First-principles data

crystal & space group & system & theory & result \\
\hline
cubic ordered TlI$_{0.5}$Cl$_{0.5}$ & No. 225 & temperature: 300 & self-consistent phonons (a learned potential corrected by r2SCAN+rVV10, on DFT's structure as the potential relaxed it when warm) & dynamical stabilization temperature (SCPH, r2SCAN-corrected potential) 0.0 K \\
orthorhombic NaCdSb & No. 62 & temperature: 600 & self-consistent phonons (a learned potential corrected by r2SCAN, on DFT's structure as the potential relaxed it when warm) & dynamical stabilization temperature (SCPH, r2SCAN-corrected potential) 0.0 K; lattice anharmonicity σ at 600 K (SCPH with an r²SCAN-corrected force field, zero-point effects omitted) 0.41 \\